KBa2BiO (space group C2/m, No. 12) was studied in DFT (r2SCAN), where its unit cell volume equals 314.5 Å³ and its number of atoms in the cell equals 10.

Ti6NiSbH (space group Pmm2, No. 25) was studied in DFT (r2SCAN), where its unit cell volume equals 132.7 Å³ and its number of atoms in the cell equals 9.

Zr2N2O (space group I4/mmm) was studied in WC, where its unit cell volume equals 176.5 Å³, its number of atoms in the cell equals 10 and its volume per atom equals 17.65 Å³.

Cs2IrCl4Br2 (space group I4/mmm) was studied in DFT (r2SCAN), where its unit cell volume equals 567.6 Å³ and its number of formula units Z equals 2.

Within PET-MAD-S 1.6 (machine-learned potential), Y3CdAl3Ge2 (space group P-62m, No. 189) is found to have a unit cell volume (Z = 1) of 188.5 Å³ and a volume per atom of 20.94 Å³.

Within DFT (r2SCAN), Pd15ZnBi4 (space group P4/mmm, No. 123) is found to have a unit cell volume (20 atoms) of 333.8 Å³ and a volume per atom of 16.69 Å³.

Hf2TaNbC4 (space group Pmm2, No. 25) was studied in DFT (PBEsol), where its unit cell volume equals 92.38 Å³, its number of formula units Z equals 1 and its volume per atom equals 11.55 Å³.

Li2LaRhO4 (space group P2/m, No. 10) was studied in DFT (r2SCAN), where its unit cell volume (Z = 1) equals 92.91 Å³.